Simulation summary

gamma-AlTi in P4/mmm by PBEsol+DMFT -> electronic heat capacity coefficient γ 5.846 mJ/(mol K²)